Calculated properties

* Th3P4-type Th3As4, gap: HSE06, wavelength: 589, thickness: 500: r²SCAN with independent particles and HSE06's gap high-frequency dielectric constant ε_∞ in the independent-particle approximation 18.89